Computed values

HSE run on TiTa2Sb (space group No. 131) finished: conventional cell volume (Z = 2) = 144.2 Å³, volume per atom = 18.02 Å³
r²SCAN run on Ac2CuO4 (space group I4/mmm) finished: unit-cell volume (14 atoms) = 220.8 Å³, volume per atom = 15.77 Å³
r²SCAN run on Lu4PAsBiSb (space group No. 10) finished: volume of the conventional unit cell (Z = 1) = 201.2 Å³
r²SCAN run on InCr4Se8 (space group F-43m) finished: unit-cell volume = 1193 Å³, number of atoms in the cell = 52
PET-OMat-S (machine-learned potential) run on CoRuSi2Ge2 (space group No. 166) finished: volume of the unit cell (hexagonal axes, Z = 3) = 271.8 Å³, volume per atom = 15.10 Å³
GGA-PBEsol run on SrCa3Ru2Ga2 (space group Cm) finished: cell volume V = 913.7 Å³, number of atoms in the cell = 32
r²SCAN run on La3Pd2Ga (space group No. 63) finished: volume of the unit cell = 632.9 Å³, number of atoms in the cell = 24
r²SCAN run on V3B4 (space group Immm) finished: cell volume V = 118.2 Å³, number of formula units Z = 2
LDA run on SnO (space group No. 186) finished: unit cell volume (4 atoms) = 76.36 Å³
GGA-PBEsol run on LaCuOSe (space group No. 129) finished: conventional cell volume (Z = 2) = 139.4 Å³
GGA-PBEsol run on ZrWTi2Ge4 (space group No. 119) finished: conventional cell volume = 278.2 Å³, number of formula units Z = 2
r²SCAN run on CrTiN2 (space group R-3m) finished: volume of the conventional unit cell (hexagonal axes) = 110.0 Å³, number of atoms in the cell = 12, volume per atom = 9.170 Å³
PET-MAD-S 1.6 (machine-learned potential) run on HfZrSi4 (space group No. 51) finished: unit cell volume (12 atoms) = 197.0 Å³, volume per atom = 16.42 Å³
BEEF-vdW run on RbBa2P5O15 (space group Pc) finished: unit cell volume = 735.5 Å³, number of formula units Z = 2
r²SCAN run on TbOsGa3 (space group No. 221) finished: unit cell volume = 261.6 Å³, number of formula units Z = 3
LDA run on β-NbH finished: volume of the unit cell (Z = 4) = 79.97 Å³
r²SCAN run on Ta2MoWN4 (space group Amm2) finished: unit cell volume = 167.2 Å³, number of atoms in the cell = 16
r²SCAN run on CuSiP2 (space group P-4m2) finished: unit cell volume = 70.31 Å³, number of atoms in the cell = 4, volume per atom = 17.58 Å³
r²SCAN run on GaSb4As5 (space group No. 8) finished: unit cell volume = 702.3 Å³, number of formula units Z = 2
r²SCAN run on Ta2Fe (space group No. 140) finished: unit cell volume (Z = 4) = 188.4 Å³
GGA-PBEsol run on Co2NiPd2Al5 (space group No. 2) finished: unit cell volume (20 atoms) = 250.9 Å³, volume per atom = 12.54 Å³
MS1 run on V4AlSn (space group No. 97) finished: cell volume V = 187.2 Å³, number of formula units Z = 2
r²SCAN run on Cs3Rb3H3BrCl2 (space group No. 8) finished: unit-cell volume (24 atoms) = 858.0 Å³
PBEsol+D3 run on In8Sb7As (space group No. 42) finished: unit cell volume = 2152 Å³, number of formula units Z = 4, volume per atom = 33.63 Å³